Calculated properties

## monoclinic KSr$_2$YBr$_8$ (P2/m)
r²SCAN+rVV10 results
minimum yttrium–bromine bond distance d$_{min}$: 2.78 Å
minimum strontium–bromine bond distance d$_{min}$: 2.97 Å
minimum potassium–bromine bond distance d$_{min}$: 3.10 Å

## S$_{0.608}$Se$_{0.182}$Ge$_{0.14}$As$_{0.07}$ glass
r²SCAN+D3 results
remark: a learned potential made the glass
form. energy: -0.092 eV/atom

## Hf2Nb2C3 (R-3m)
DFT-r2SCAN results
calculated density: 10.41 g/cm3
ΔE vs. competing phases: 9 meV/atom
atomisation energy per atom: 7.78 eV/atom
D(E$_F$): 0.24 per eV per atom

## monoclinic Tl$_2$Cu$_3$CrF$_{12}$ (C2/m)
r²SCAN+U results
minimum chromium–fluorine bond distance d$_{min}$: 1.89 Å
minimum copper–fluorine bond distance d$_{min}$: 1.89 Å
minimum thallium–fluorine bond distance d$_{min}$: 2.79 Å